Calculated properties

Q: What does DFT-r2SCAN give for Ru2CoV3 (#123)?
A: The Im ε_inter at ħω = 3 eV is 32 and the Im ε_inter at ħω = 5 eV is 12.

Q: What does DFT-r2SCAN give for NbNi4Zn (F-43m)?
A: The Im ε_inter at ħω = 0.5 eV is 154, the Im ε_inter at ħω = 0.75 eV is 67, the Im ε_inter at ħω = 1 eV is 51, the Im ε_inter at ħω = 1.25 eV is 47, the Im ε_inter at ħω = 1.5 eV is 33 and the Im ε_inter at ħω = 2 eV is 19.

Task: estimate the DFT-r2SCAN result for MoZr6Te2 (#189).
Answer: Im ε_inter at ħω = 0.5 eV 63, Im ε_inter at ħω = 0.75 eV 52, Im ε_inter at ħω = 1 eV 49, Im ε_inter at ħω = 1.25 eV 35, Im ε_inter at ħω = 1.5 eV 28 and Im ε_inter at ħω = 2 eV 23

Task: estimate the DFT-r2SCAN result for PdCa (#63).
Answer: Im ε_inter at ħω = 3 eV 7.2 and Im ε_inter at ħω = 5 eV 4.3